Simulation summary

According to DFT (LDA), nickel germanide (space group P213) has a conventional cell volume (8 atoms) of 97.58 Å³ and a volume per atom of 12.20 Å³.
At the DFT-PBE level, NaLa(CO3)2 (space group Pmc21) shows a unit cell volume (Z = 2) of 296.6 Å³.
According to DFT (r2SCAN), YPt2Ge (space group Pnma) has a volume of the conventional unit cell of 291.7 Å³, a number of atoms in the cell of 16 and a volume per atom of 18.23 Å³.
According to WC, CoCuAl2 (space group Cmme) has a unit cell volume of 195.5 Å³, a number of atoms in the cell of 16 and a volume per atom of 12.22 Å³.
At the DFT (r2SCAN) level, AcCuZr2N4 (space group Cmcm) shows a unit cell volume of 427.2 Å³ and a number of atoms in the cell of 32.
At the MACE-MPA-0 (machine-learned potential) level, güggenite (MgCu2O3) shows a unit cell volume of 124.6 Å³ and a number of formula units Z of 2.
At the DFT (r2SCAN) level, HfZrMoRh (space group P4mm) shows a conventional cell volume of 71.38 Å³, a number of formula units Z of 1 and a volume per atom of 17.85 Å³.
At the DFT-PBE level, Cd7Pb (space group P4/mmm) shows a volume of the conventional unit cell (Z = 1) of 196.1 Å³.
At the optB88-vdW level, Pt4S3Se2Te3 (space group P3m1) shows a volume of the conventional unit cell (12 atoms) of 276.3 Å³.
At the PET-OMAD-S+D3(BJ) (machine-learned potential) level, RbNaTeBr4Cl2 (space group C2) (remark: doubtful: it relaxed to a cell whose proportions differ from the given one's by over 8%) shows a unit cell volume of 598.4 Å³, a number of formula units Z of 2 and a volume per atom of 33.25 Å³.
At the DFT-PBEsol level, Cd4SSeTe2 (space group I-42m) shows a unit cell volume of 481.3 Å³ and a number of formula units Z of 2.
At the hybrid DFT (HSE06) level, LuAg5 (space group C2/m) shows a cell volume (12 atoms) of 229.9 Å³.
At the MACE-MPA-0 (machine-learned potential) level, SrHfO3 (space group P4/mbm) shows a cell volume (Z = 2) of 139.6 Å³.
According to DFT (LDA), Ni4HgSb (space group C2/m) has a unit-cell volume of 156.5 Å³, a number of formula units Z of 2 and a volume per atom of 13.04 Å³.
At the r2SCAN+U level, Rb2Ti3F14 (space group P321) shows a cell volume V (Z = 1) of 311.0 Å³.
At the r2SCAN+rVV10 level, KI5O13 (space group P1) shows a cell volume (Z = 1) of 302.1 Å³.